{"compound": "orthorhombic Cu₂CdSiSe₂S₂", "space_group": "No. 42", "method": "r²SCAN", "S_vib at 50 K [J/(mol K)]": 38.4, "S_vib at 100 K [J/(mol K)]": 100.0, "S_vib at 200 K [J/(mol K)]": 199.2, "S_vib at 298 K [J/(mol K)]": 268.0, "S_vib at 600 K [J/(mol K)]": 400.8, "S_vib at 1000 K [J/(mol K)]": 500.8}
{"compound": "tetragonal ZrTa₃C₄", "space_group": "No. 139", "system": "element: Ta", "method": "a learned potential, harmonic, on a structure that the potential relaxed and DFT didn't", "upper-to-lower edge frequency ratio of the lowest phonon band gap (machine-learning potential, 1 if no gap)": 1.31, "zero-point vibrational energy (ZPVE) from a machine-learning interatomic potential [meV atom⁻¹]": 71.4, "vibrational entropy at 298 K from a machine-learning potential [J/(mol K)]": 155.2, "Ta phonon band center (MLIP) [1/cm]": 142, "rms displacement of Ta along one axis at 298 K from a machine-learned potential [Å]": 0.050}
{"compound": "rhombohedral ordered Mg₂Ge₀.₅Sn₀.₅", "space_group": "No. 166", "method": "r²SCAN", "lowest optical-branch frequency at the BZ center (negative for an imaginary mode) [1/cm]": 75.11, "average linear CTE at 300 K [10⁻⁶/K]": 15.11, "in-plane (⊥ c) coefficient of linear thermal expansion at 300 K [10⁻⁶/K]": 15.53, "linear expansion coefficient α_∥c at 300 K [10⁻⁶/K]": 14.28, "mode-averaged Grüneisen parameter at T = 300 K": 1.403, "C_p at 300 K [J/(mol K)]": 71.19}
{"compound": "tetragonal CoPd₂Cu", "space_group": "No. 123", "method": "r²SCAN", "distance to the convex hull [meV atom⁻¹]": 44, "E_coh per atom [eV per atom]": 4.23, "total DOS at the Fermi energy [per eV per atom]": 0.79, "bare linear specific-heat coefficient γ_b [mJ/(mol K²)]": 7.48, "density [g/cm^3]": 10.54}
{"compound": "trigonal Na₂GeTeO₆", "space_group": "No. 163", "method": "r²SCAN", "S_vib at 50 K [J/(mol K)]": 9, "S_vib at 100 K [J/(mol K)]": 38, "S_vib at 200 K [J/(mol K)]": 111, "S_vib at 298 K [J/(mol K)]": 176, "S_vib at 600 K [J/(mol K)]": 323, "S_vib at 1000 K [J/(mol K)]": 444}
{"compound": "hexagonal Cu₂Ga₂S₅", "space_group": "No. 194", "method": "PBEsol+DMFT", "electronic heat capacity coefficient [mJ/(mol K²)]": 7.569}
{"compound": "tetragonal LaY₂Sb₂", "space_group": "No. 127", "method": "r2SCAN+rVV10", "distance to the convex hull [meV atom⁻¹]": 77, "E_coh per atom [eV per atom]": 4.84, "total DOS at the Fermi energy [per eV per atom]": 0.38, "bare linear specific-heat coefficient γ_b [mJ/(mol K²)]": 4.55, "density [g/cm^3]": 6.35, "heat of formation with spin-orbit effects included [eV per atom]": -1.135}
{"compound": "trigonal Ni₂CuAl₃", "space_group": "No. 164", "method": "PBEsol+DMFT", "electronic heat capacity coefficient [mJ/(mol K²)]": 3.876}
{"compound": "hexagonal AgNiS₂", "space_group": "No. 194", "system": "+2.25% (0001) biaxial strain", "method": "PBEsol+DMFT", "electronic heat capacity coefficient [mJ/(mol K²)]": 9.392}
{"compound": "La3YMg", "space_group": "C2/m", "method": "r²SCAN", "distance to the convex hull [meV atom⁻¹]": 28, "E_coh per atom [eV per atom]": 3.56, "total DOS at the Fermi energy [per eV per atom]": 0.86, "bare linear specific-heat coefficient γ_b [mJ/(mol K²)]": 10.20, "density [g/cm^3]": 5.11}
{"compound": "tetragonal BaMg₂F₆", "space_group": "No. 123", "method": "r2SCAN, harmonic", "high-to-low edge ratio of the lowest-lying vibrational band gap at the r2SCAN level (1 if no gap opens)": 1.21, "vibrational zero-point energy at the r²SCAN level [meV atom⁻¹]": 50.1, "DFT (r2SCAN) vibrational entropy at T = 298 K [J/(mol K)]": 216.0}
{"compound": "YbRh6P4", "space_group": "P-6", "method": "r²SCAN", "distance to the convex hull [meV atom⁻¹]": 35, "E_coh per atom [eV per atom]": 5.34, "total DOS at the Fermi energy [per eV per atom]": 0.79, "bare linear specific-heat coefficient γ_b [mJ/(mol K²)]": 20.6, "density [g/cm^3]": 9.73, "heat of formation with spin-orbit effects included [eV per atom]": -0.954}
{"compound": "beta-germanium nitride (Ge3N4)", "measured": "bulk modulus = 218 GPa (β)", "method": "first-order quasi-harmonic phonons in HSE06 (with r2SCAN's k-mesh correction)", "average linear thermal expansion coefficient at 300 K (HSE06) [10⁻⁶/K]": 1.3, "mean linear thermal expansion coefficient from 300 to 1000 K calculated with HSE06 [10⁻⁶/K]": 2.7, "thermodynamic Grüneisen parameter at 300 K calculated with the HSE06 hybrid functional": 0.37, "isochoric temperature derivative of pressure at 300 K from the HSE06 hybrid functional [MPa/K]": 0.80, "B_Reuss at 300 K from HSE06 [GPa]": 198.4, "isobaric molar heat capacity at 300 K using the HSE06 hybrid functional [J/(mol K)]": 114.1}
{"compound": "orthorhombic SrCa₃Pt", "space_group": "No. 31", "method": "r2SCAN+rVV10", "distance to the convex hull [meV atom⁻¹]": 41, "E_coh per atom [eV per atom]": 3.39, "total DOS at the Fermi energy [per eV per atom]": 0.60, "bare linear specific-heat coefficient γ_b [mJ/(mol K²)]": 7.10, "density [g/cm^3]": 3.53, "heat of formation with spin-orbit effects included [eV per atom]": -0.425}
{"compound": "orthorhombic Ti₄Zn₂ON", "space_group": "No. 38", "system": "SL with (m, n) = (1, 1)", "method": "PBEsol+DMFT", "electronic heat capacity coefficient [mJ/(mol K²)]": 19.304}
{"compound": "orthorhombic PbSn₃Se₄", "space_group": "No. 65", "method": "r2SCAN+rVV10", "distance to the convex hull [meV atom⁻¹]": 35, "E_coh per atom [eV per atom]": 3.53, "total DOS at the Fermi energy [per eV per atom]": 0.013, "bare linear specific-heat coefficient γ_b [mJ/(mol K²)]": 0.24, "density [g/cm^3]": 6.67, "heat of formation with spin-orbit effects included [eV per atom]": -0.461}
{"compound": "GdPS4", "space_group": "I41/acd", "method": "r²SCAN", "S_vib at 50 K [J/(mol K)]": 19.2, "S_vib at 100 K [J/(mol K)]": 57.6, "S_vib at 200 K [J/(mol K)]": 123.0, "S_vib at 298 K [J/(mol K)]": 171.6, "S_vib at 600 K [J/(mol K)]": 267.6, "S_vib at 1000 K [J/(mol K)]": 342.0}
{"compound": "monoclinic IrPt₃Si₄", "space_group": "No. 6", "method": "r²SCAN", "distance to the convex hull [meV atom⁻¹]": 0.0, "E_coh per atom [eV per atom]": 6.09, "total DOS at the Fermi energy [per eV per atom]": 0.22, "bare linear specific-heat coefficient γ_b [mJ/(mol K²)]": 4.08, "density [g/cm^3]": 12.48, "heat of formation with spin-orbit effects included [eV per atom]": -0.715}
{"compound": "tetragonal DyTi₂In₄", "space_group": "No. 139", "method": "PBEsol+DMFT", "electronic heat capacity coefficient [mJ/(mol K²)]": 13.643}
{"compound": "rocksalt zirconium monophosphide (ZrP)", "method": "PET-OMAD-S (machine-learned potential)", "average linear CTE at 300 K [10⁻⁶/K]": 9.924, "mode-averaged Grüneisen parameter at T = 300 K": 1.997, "C_p at 300 K [J/(mol K)]": 45.38, "absolute entropy at 298.15 K [J/(mol K)]": 57.52}
{"compound": "hexagonal V₄AlSnC₂", "space_group": "No. 187", "method": "r²SCAN", "distance to the convex hull [meV atom⁻¹]": 53, "E_coh per atom [eV per atom]": 5.55, "total DOS at the Fermi energy [per eV per atom]": 0.51, "bare linear specific-heat coefficient γ_b [mJ/(mol K²)]": 9.68, "density [g/cm^3]": 6.16, "heat of formation with spin-orbit effects included [eV per atom]": -0.456}
{"compound": "tetragonal TiAu₄", "space_group": "No. 87", "method": "r²SCAN", "constant-volume heat capacity (Cv, 50 K) [J/(mol K)]": 60.0, "constant-volume heat capacity (Cv, 100 K) [J/(mol K)]": 98.0, "constant-volume heat capacity (Cv, 200 K) [J/(mol K)]": 116.5, "constant-volume heat capacity (Cv, 298 K) [J/(mol K)]": 121.0, "constant-volume heat capacity (Cv, 600 K) [J/(mol K)]": 124.0, "constant-volume heat capacity (Cv, 1000 K) [J/(mol K)]": 124.5}
{"compound": "hexagonal Ca₃Rh₄Al₁₂", "space_group": "No. 194", "method": "r²SCAN", "distance to the convex hull [meV atom⁻¹]": 0.0, "E_coh per atom [eV per atom]": 4.51, "total DOS at the Fermi energy [per eV per atom]": 0.27, "bare linear specific-heat coefficient γ_b [mJ/(mol K²)]": 12.0, "density [g/cm^3]": 4.44}
{"compound": "Si₀.₃₅Ba₀.₃₃Al₀.₃₂OxNy glass (N/(N+O) = 0.24)", "method": "r2SCAN+rVV10", "remark": "a learned potential made the glass", "phonon contribution to the entropy at 300 K [k_B per atom]": 2.25, "vibrational zero-point energy [meV atom⁻¹]": 83.6}